Calculated properties

Calculations on CuRuO4 in Cmmm, No. 65 (double counting: following, bands: r2scan, kelvin: 600) with r2SCAN+DMFT at 600 K, paramagnetic, with an assumed rate for phonons (remark: with mostly assumed scattering) yield a DMFT-calculated specific electrical resistance at 600 K of 66 μΩ-cm and a DFT+DMFT thermopower S(600 K) of 2.7 μV K⁻¹.